Within r2SCAN, tetragonal Hf$_{2}$RhCu (space group P4/mmm, No. 123) is found to have an average Bader volume of Hf of 14.2 Å³, an average Bader volume of Rh of 21.6 Å³ and an average Bader volume of Cu of 17.9 Å³.
tetragonal Sr$_{2}$CaZn (space group P4mm, No. 99) was studied in r2SCAN, where its average Bader volume of Sr equals 36.7 Å³, its average Bader volume of Ca equals 32.8 Å³ and its average Bader volume of Zn equals 49.2 Å³.
Within r2SCAN+rVV10, Ag6PaCl12 (space group R-3) is found to have an average Bader volume of Ag of 19.6 Å³, an average Bader volume of Pa of 17.7 Å³ and an average Bader volume of Cl of 27.3 Å³.
Within r2SCAN, monoclinic Ag$_{3}$OF (space group P2$_{1}$/c, No. 14) is found to have an average Bader volume of Ag of 17.1 Å³, an average Bader volume of O of 11.4 Å³ and an average Bader volume of F of 12.4 Å³.